Computed values

| Formula | Space group | Case | Method | Remark | Result |
|---|---|---|---|---|---|
| Pb2BiTaO6 | C2/m | biaxial ε∥ = -1%, (100) plane | DFT (PBEsol) | - | computed band-gap energy 1.65 eV |
| Cd(VO)2(PO4)2 | Fdd2 | - | r2SCAN+U shifted to the HSE06 gap | - | RI (long-wavelength limit) 1.95; clamped-ion dielectric permittivity ε(∞) 3.80; real part of the complex refractive index at 589 nm 2.00; long-wavelength refractive-index anisotropy 0.176; birefringence value (Δn) at λ = 589 nm 0.196; V-number 28 |
| Ca2PtSi2 | P4/mbm | - | r2SCAN meta-GGA | - | unscreened Drude plasma energy 2.71 eV; minimum unscreened plasma energy over polarizations 1.79 eV; lowest plasmon energy ħω_pl 14.77 eV; αs (opaque sample) 57 %; luminous transmittance of a 10 nm thick film 34 %; width of the hyperbolic frequency range 0.00 eV |
| Dy(OH)2Br | P21/m | - | r2SCANh | - | volume 12.7 Å^3/atom |
| 2H-GeSi | - | - | r2SCAN meta-GGA | - | clamped-ion dielectric permittivity ε(∞) 12.6; ionic dielectric constant ε_ion 0.01; refractive index (RI) 3.55; birefringence 0.137; reflectance R (hν < Eg) 0.314; electronic polarizability volume 8.08 Å³ per formula unit |
| Sr2RhF7 | P21/c | - | r2SCAN meta-GGA | - | mn* at 2° to the bc-plane normal 4.7 m_0; electron effective mass along the b axis 11 m_0; conduction-band effective mass at 2° from the c axis 28 m_0 |
| amorphous Si95H5 at 2.381 g/cm³ | - | - | r2SCAN+rVV10 | a learned potential made the glass; this method failed its lab check; its conductivities tend to be low | κAF at 100 K 0.463 W/m·K; κAF at 150 K 0.609 W/m·K; κAF at 200 K 0.692 W/m·K; κAF at 250 K 0.742 W/m·K; κAF at 400 K 0.808 W/m·K; κAF at 500 K 0.826 W/m·K |
| V2O3(SeO3)2 | P21/c | interstitial vanadium | r2SCAN+rVV10 with HSE06 band edges | further charges may be stable | full width at half maximum of the emission band at 300 K for hole capture at charge +2 0.53 eV |